DFT results

CrB-type VB (Cmcm) was studied in r2SCAN meta-GGA, where its conventional cell volume (8 atoms) equals 71.76 Å³.